Simulation summary

| Compound | Space group | Theory | Remark | Result |
|---|---|---|---|---|
| PbZn4Se5 | R3m | DFT (PBEsol) | - | cell volume (hexagonal axes) 744.9 Å³; number of formula units Z 3; volume per atom 24.83 Å³ |
| trigonal I2PRh | P3m1 | r2SCAN+D3(BJ) | - | volume of the unit cell (4 atoms) 103.3 Å³ |
| tetragonal CuFeS | P4/nmm | DFT (PBEsol) | - | conventional cell volume (Z = 2) 75.56 Å³ |
| CaScNi2Ge2 | P-3m1 | DFT (r2SCAN) | - | conventional cell volume (6 atoms) 104.6 Å³ |
| NiRu2Al3 | P4/mmm | DFT (r2SCAN) | - | unit cell volume 76.92 Å³; number of formula units Z 1 |
| orthorhombic Ca2SiZn5 | Cmcm | DFT (r2SCAN) | - | cell volume V 605.4 Å³; number of formula units Z 4 |
| CoTeCl | C2/m | r2SCAN+rVV10 | - | cell volume (12 atoms) 257.3 Å³ |
| tetragonal Cu5Nb4O4Rb7Te12 | P4_2/mcm | DFT (r2SCAN) | - | volume of the unit cell 2192 Å³; number of formula units Z 2 |
| rhombohedral AlO6RbSe2 | R-3m | DFT (r2SCAN) | - | conventional cell volume (hexagonal axes) 456.6 Å³; number of formula units Z 3 |
| orthorhombic Nb15O37 | Fmmm | DFT (r2SCAN) | - | unit cell volume (208 atoms) 2939 Å³ |
| tetragonal ordered CdSe0.5Te0.5 | P-4m2 | DFT (PBEsol) | - | unit cell volume (4 atoms) 124.8 Å³ |
| orthorhombic lead scandium niobate (Pb2ScNbO6) | Pmm2 | SevenNet-l3i5 (machine-learned potential) | - | cell volume 144.0 Å³; number of formula units Z 1 |
| IrNiPd4 | Amm2 | PET-OMat-S (machine-learned potential) | - | cell volume V 174.4 Å³; number of formula units Z 2 |
| trigonal ordered InAs0.25Sb0.75 | P3m1 | BEEF-vdW | - | unit cell volume (8 atoms) 285.1 Å³; volume per atom 35.63 Å³ |
| W4Cr | I4/m | DFT (r2SCAN) | - | conventional cell volume 150.8 Å³; number of formula units Z 2 |
| PbSi4C5 | Imm2 | DFT (r2SCAN) | - | volume of the unit cell 232.0 Å³; number of atoms in the cell 20 |
| KNaMg2F6 | Fm-3m | DFT (r2SCAN) | - | unit cell volume 488.4 Å³; number of atoms in the cell 40 |
| hexagonal AlBa2InO5 | P6_3/mmc | DFT (r2SCAN) | - | unit cell volume (Z = 4) 587.9 Å³ |
| Heusler Cu2InTi | - | DFT (PBEsol) | - | cell volume 234.4 Å³; number of formula units Z 4 |
| orthorhombic O5PtZn3 | Pmn2_1 | DFT (r2SCAN) | - | unit-cell volume 203.8 Å³; number of formula units Z 2 |
| rock-salt nickel(II) oxide | - | DFT (PBE) | not the ground state | volume of the unit cell 74.25 Å³; number of atoms in the cell 8 |
| Sc4Sb2GeP | P-3m1 | BEEF-vdW | - | unit-cell volume (Z = 1) 181.9 Å³; volume per atom 22.74 Å³ |
| triclinic Se3TaTe5V | P1 | PET-OMat-S (machine-learned potential) | - | volume of the conventional unit cell (Z = 1) 265.3 Å³ |
| TaIrSi | Pnma | DFT (r2SCAN) | - | unit cell volume (12 atoms) 176.0 Å³ |